DFT results

| Formula | Symmetry | Case | Theory | CBM depth below vacuum [eV] |
|---|---|---|---|---|
| CuLa3SiS7(10-10) surface | P6_3, no. 173 | S termination above S and La, from the bulk band edges | DFT-HSE06 | 3.40 |